Simulation summary

the calcium magnesium vanadium oxide CaMg9V5O15 (Cm) was studied in r2SCAN+U, where its modulus of rigidity (G) equals 119 GPa and its tensile modulus equals 289 GPa.

Within r2SCAN + spin-orbit coupling, Zr2Co3Ru intermetallic (R-3m) is found to have a m_orb(Co) for M ∥ c of 0.075 μB and an orbital magnetic moment of cobalt with spins along the a axis of 0.084 μB.